First-principles data

Calculations on YZrPt2 [P21/m] with r²SCAN yield an EFG V$_{zz}$ (Y) of 1.69 ×10²¹ V/m², an asymmetry parameter of the electric field gradient at Y of 0.70, an EFG V$_{zz}$ (Zr) of 2.35 ×10²¹ V/m², an asymmetry parameter of the electric field gradient at Zr of 0.82, a magnitude of the Zr quadrupole coupling constant of 9.98 MHz and a maximum zirconium nuclear quadrupole resonance (NQR) frequency of 2.72 MHz. With r²SCAN, we obtain for monoclinic Ta$_2$K$_3$AsS$_{11}$ [#9] an EFG V$_{zz}$ (As) of -19.5 ×10²¹ V/m², an asymmetry parameter of the electric field gradient at As of 0.39, a magnitude of the As quadrupole coupling constant of 146 MHz and a maximum arsenic nuclear quadrupole resonance (NQR) frequency of 75.0 MHz. Calculations on ZrTiZnIn [P4mm] with r²SCAN yield an EFG V$_{zz}$ (In) of -12.8 ×10²¹ V/m², an asymmetry parameter of the electric field gradient at In of 0.00, a magnitude of the In quadrupole coupling constant of 239 MHz and a maximum indium nuclear quadrupole resonance (NQR) frequency of 39.9 MHz. Calculations on triclinic CoPb$_2$TeO$_6$ [#2] with r2SCAN+U yield an EFG V$_{zz}$ (Te) of -1.07 ×10²¹ V/m² and an asymmetry parameter of the electric field gradient at Te of 0.54. Calculations on orthorhombic InPdBa [#57] with r²SCAN yield an EFG V$_{zz}$ (Ba) of -9.37 ×10²¹ V/m², an asymmetry parameter of the electric field gradient at Ba of 0.04, a magnitude of the Ba quadrupole coupling constant of 53.4 MHz, a maximum barium nuclear quadrupole resonance (NQR) frequency of 26.7 MHz, an EFG V$_{zz}$ (Pd) of 9.97 ×10²¹ V/m² and an asymmetry parameter of the electric field gradient at Pd of 0.05. Calculations on orthorhombic TaCuRb$_2$Se$_4$ [#70] with r2SCAN+rVV10 yield an EFG V$_{zz}$ (Se) of 9.16 ×10²¹ V/m² and an asymmetry parameter of the electric field gradient at Se of 0.28. With r²SCAN, we obtain for TlMnVSe3 [Cmcm] an EFG V$_{zz}$ (Tl) of -6.96 ×10²¹ V/m², an asymmetry parameter of the electric field gradient at Tl of 0.10, an EFG V$_{zz}$ (Mn) of -3.40 ×10²¹ V/m², an asymmetry parameter of the electric field gradient at Mn of 0.76, a magnitude of the Mn quadrupole coupling constant of 27.1 MHz and a maximum manganese nuclear quadrupole resonance (NQR) frequency of 7.47 MHz. Calculations on tetragonal Sn$_2$AlZnAs$_4$ [#121] with r2SCAN+rVV10 yield an EFG V$_{zz}$ (Zn) of 1.74 ×10²¹ V/m², an asymmetry parameter of the electric field gradient at Zn of 0.00, a magnitude of the Zn quadrupole coupling constant of 5.13 MHz, a maximum zinc nuclear quadrupole resonance (NQR) frequency of 1.54 MHz, an EFG V$_{zz}$ (Al) of 0.74 ×10²¹ V/m² and an asymmetry parameter of the electric field gradient at Al of 0.00. Calculations on hexagonal SnPtGd [#189] with r²SCAN yield an EFG V$_{zz}$ (Gd) of 6.30 ×10²¹ V/m², an asymmetry parameter of the electric field gradient at Gd of 0.34, a magnitude of the Gd quadrupole coupling constant of 193 MHz, a maximum gadolinium nuclear quadrupole resonance (NQR) frequency of 98.6 MHz, an EFG V$_{zz}$ (Sn) of 8.23 ×10²¹ V/m² and an asymmetry parameter of the electric field gradient at Sn of 0.48. Calculations on CuTaTe₂ [No. 11] with r²SCAN yield an EFG V$_{zz}$ (Cu) of 2.06 ×10²¹ V/m², an asymmetry parameter of the electric field gradient at Cu of 0.49, a magnitude of the Cu quadrupole coupling constant of 10.9 MHz, a maximum copper nuclear quadrupole resonance (NQR) frequency of 5.68 MHz, an EFG V$_{zz}$ (Ta) of -5.81 ×10²¹ V/m² and an asymmetry parameter of the electric field gradient at Ta of 0.78. With r2SCAN+rVV10, we obtain for InNb4Te8 [Imm2] an EFG V$_{zz}$ (In) of -2.88 ×10²¹ V/m², an asymmetry parameter of the electric field gradient at In of 0.77, a magnitude of the In quadrupole coupling constant of 53.8 MHz and a maximum indium nuclear quadrupole resonance (NQR) frequency of 8.52 MHz. Calculations on orthorhombic Fe$_4$Sc$_3$P$_4$ [#71] with r²SCAN yield an EFG V$_{zz}$ (Fe) of -1.59 ×10²¹ V/m² and an asymmetry parameter of the electric field gradient at Fe of 0.71. Calculations on ScNi2Al2 [P4/nmm] with r²SCAN yield an EFG V$_{zz}$ (Sc) of 2.46 ×10²¹ V/m², an asymmetry parameter of the electric field gradient at Sc of 0.00, a magnitude of the Sc quadrupole coupling constant of 13.1 MHz and a maximum scandium nuclear quadrupole resonance (NQR) frequency of 2.81 MHz. With r²SCAN, we obtain for rhombohedral PdMg$_7$ [#166] an EFG V$_{zz}$ (Pd) of 1.89 ×10²¹ V/m², an asymmetry parameter of the electric field gradient at Pd of 0.00, a magnitude of the Pd quadrupole coupling constant of 30.2 MHz and a maximum palladium nuclear quadrupole resonance (NQR) frequency of 9.06 MHz. With r²SCAN, we obtain for tetragonal Zn$_3$NbHf$_4$ [#123] an EFG V$_{zz}$ (Nb) of 8.03 ×10²¹ V/m², an asymmetry parameter of the electric field gradient at Nb of 0.00, a magnitude of the Nb quadrupole coupling constant of 62.1 MHz and a maximum niobium nuclear quadrupole resonance (NQR) frequency of 10.4 MHz. Calculations on orthorhombic AlAu$_{14}$Cr [#38] with r²SCAN yield an EFG V$_{zz}$ (Cr) of 0.63 ×10²¹ V/m², an asymmetry parameter of the electric field gradient at Cr of 0.86, a magnitude of the Cr quadrupole coupling constant of 2.29 MHz, a maximum chromium nuclear quadrupole resonance (NQR) frequency of 1.28 MHz, an EFG V$_{zz}$ (Al) of 1.80 ×10²¹ V/m² and an asymmetry parameter of the electric field gradient at Al of 0.56. With r²SCAN, we obtain for orthorhombic PaCa$_2$F$_{11}$ [#72] an EFG V$_{zz}$ (Ca) of 3.96 ×10²¹ V/m², an asymmetry parameter of the electric field gradient at Ca of 0.34, a magnitude of the Ca quadrupole coupling constant of 3.91 MHz, a maximum calcium nuclear quadrupole resonance (NQR) frequency of 0.828 MHz, an EFG V$_{zz}$ (Pa) of 32.2 ×10²¹ V/m² and an asymmetry parameter of the electric field gradient at Pa of 0.24. Calculations on monoclinic UBa$_2$K$_2$S$_6$ [#12] with r2SCAN+rVV10 yield an EFG V$_{zz}$ (K) of -1.07 ×10²¹ V/m², an asymmetry parameter of the electric field gradient at K of 0.64, a magnitude of the K quadrupole coupling constant of 1.55 MHz, a maximum potassium nuclear quadrupole resonance (NQR) frequency of 0.828 MHz, an EFG V$_{zz}$ (Ba) of 7.99 ×10²¹ V/m² and an asymmetry parameter of the electric field gradient at Ba of 0.42. With r2SCAN+U, we obtain for glaserite-type Na$_3$FeP$_2$O$_8$ an EFG V$_{zz}$ (Fe) of -2.57 ×10²¹ V/m², an asymmetry parameter of the electric field gradient at Fe of 0.87, an EFG V$_{zz}$ (P) of -2.25 ×10²¹ V/m² and an asymmetry parameter of the electric field gradient at P of 0.17. With r²SCAN, we obtain for rhombohedral Ga$_2$Zn$_2$LaCa$_2$ [#166] an EFG V$_{zz}$ (Ga) of 5.39 ×10²¹ V/m², an asymmetry parameter of the electric field gradient at Ga of 0.00, a magnitude of the Ga quadrupole coupling constant of 22.3 MHz and a maximum gallium nuclear quadrupole resonance (NQR) frequency of 11.1 MHz. Calculations on monoclinic Rb<sub>2</sub>TlLaBr<sub>6</sub> [No. 14] with r2SCAN+rVV10 yield an EFG V$_{zz}$ (Rb) of -1.84 ×10²¹ V/m², an asymmetry parameter of the electric field gradient at Rb of 0.78, a magnitude of the Rb quadrupole coupling constant of 5.93 MHz, a maximum rubidium nuclear quadrupole resonance (NQR) frequency of 3.25 MHz, an EFG V$_{zz}$ (Tl) of 4.08 ×10²¹ V/m² and an asymmetry parameter of the electric field gradient at Tl of 0.67. Calculations on C12H13NO3S [P21] with r2SCAN+rVV10 yield an EFG V$_{zz}$ (N) of -8.30 ×10²¹ V/m², an asymmetry parameter of the electric field gradient at N of 0.34, a magnitude of the N quadrupole coupling constant of 4.10 MHz, a maximum nitrogen nuclear quadrupole resonance (NQR) frequency of 3.42 MHz, an EFG V$_{zz}$ (S) of 18.0 ×10²¹ V/m² and an asymmetry parameter of the electric field gradient at S of 0.97. With r²SCAN, we obtain for Hf6TiSb2 [P-62m] an EFG V$_{zz}$ (Ti) of 1.82 ×10²¹ V/m², an asymmetry parameter of the electric field gradient at Ti of 0.00, a magnitude of the Ti quadrupole coupling constant of 10.8 MHz, a maximum titanium nuclear quadrupole resonance (NQR) frequency of 2.32 MHz, an EFG V$_{zz}$ (Sb) of 1.47 ×10²¹ V/m² and an asymmetry parameter of the electric field gradient at Sb of 0.00. With r²SCAN, we obtain for tetragonal Au$_3$Sc$_2$La [#123] an EFG V$_{zz}$ (La) of -15.3 ×10²¹ V/m², an asymmetry parameter of the electric field gradient at La of 0.00, a magnitude of the La quadrupole coupling constant of 76.0 MHz, a maximum lanthanum nuclear quadrupole resonance (NQR) frequency of 16.3 MHz, an EFG V$_{zz}$ (Sc) of 1.26 ×10²¹ V/m² and an asymmetry parameter of the electric field gradient at Sc of 0.00.